DFT results

Experiment gives BaS (Fm-3m) a band gap of 3.81 eV (NaCl structure, 2 K, indirect, X-Gamma). HSE06@PBE predicts that rock-salt BaS (space group Fm-3m) has a calculated band gap of 3.02 eV.
DFT-r2SCAN gives LuTe (space group P-6m2) a largest atomic moment of 0.29 μB, a magnetisation of 0.17 T, a size of the spin polarisation at Fermi level of 32 % and a lead of parallel spins over the best other order of 11.9 meV per magnetic atom.
r2SCAN+rVV10 predicts that SnGe7Se8 (space group Cm) has a calculated smallest direct gap of 1.014 eV.
r2SCAN+rVV10 with independent particles and HSE06's gap, at long wavelengths gives rhombohedral BaGe₃Te₄ (space group R3̄m) a long-wave birefringence by independent particles of 0.392 and a long-wave refractive index by independent particles of 4.77.
derived from r2SCAN and from the RPA on formation and cohesion (on PBEsol's orbitals) predicts that orthorhombic LaZn₂ (space group Imma) has an excess of the RPA's formation energy over the functional's of 0.05 eV per atom.
DFT-PBEsol gives tetragonal AlBP₂ (space group P4̄m2) (-1.5% (110) biaxial strain) a lowest optical phonon at the zone centre (negative if imaginary) of 173.6 cm⁻¹.
DFT-HSE06 predicts that triclinic BaGe₃Se₆ (space group P1) has a calculated band gap of 1.91 eV.
DFT-PBEsol gives the hexagonal Ca₃Ag₃P₂As (101̄0) surface (space group P6̄2m) (film thickness 12.1 Å) (remark: doubtful) a work function of 2.43 eV.
In the lab, undoped InGaO3 (β-Ga2O3 type, C2/m) shows a band gap of 3.3 eV (approximate). DFT-PBEsol predicts that Sn substituting for In in InGaO3 (space group R3c) (1 in 8) has a calculated widest gap near the Fermi level of 1.463 eV and a calculated gap between filled and empty levels of 0.000 eV.
r2SCAN+D4 gives triclinic P₂Cl₄ (space group P1̄) a lattice energy of 58.1 kJ/mol.
r2SCAN+rVV10 gives CsInSb2 (space group C2/m) a bulk modulus of 21 GPa.
PET-OMAD-S (machine-learned potential) gives trigonal Pb₂CdSTe₂ (space group P3̄m1) (remark: without LO-TO splitting) a highest zone-center phonon of 182 cm⁻¹.
DFT-r2SCAN predicts that tetragonal Sc₂O (space group I4₁/amd) has a magnetic moment of 0.00 μB per atom.
a test of r2SCAN+U+rVV10's magnetic order (no splitting calculated) gives double perovskite Cs2NaFeCl6 (space group Fm-3m) a mean altermagnetic splitting in HSE06 of 0.000 eV.
AM05 predicts that cubic Ca₂ScReO₆ (space group Fm3̄m) (remark: doubtful) has a largest spin moment on one atom of 0.001 μB.
DFT (LDA) predicts that trigonal VSnS₂Se₂ (space group P3m1) (+0.8% (0001) biaxial strain) has a density of states within about 0.2 eV of the Fermi level of 0.450 states/eV per atom, a spin polarisation near the Fermi level of 84.11 % and a largest spin moment on one atom of 1.441 μB.